1. NaDyS2 [R-3m], for T = 600 K: r²SCAN ω at 50% κph accumulation 66 cm^-1, ω at 90% κph accumulation 122 cm^-1
2. La2Pd5Cu2 [P4/mmm]: r²SCAN closest Cu–Cu contact distance 2.28 angstrom, NN Pd–Cu separation 2.52 angstrom, NN La–Pd separation 2.96 angstrom, closest Pd–Pd contact distance 2.96 angstrom, NN La–Cu separation 3.20 angstrom
3. Hg5ZnS2Te4 [P3m1], -1% strain applied along the [1-100] axis: SOGGA mean atomic volume 30 Å^3/atom
4. Cs3NiF7 [P4/mbm]: r2SCAN+U cv at 298 K 0.401 J g⁻¹ K⁻¹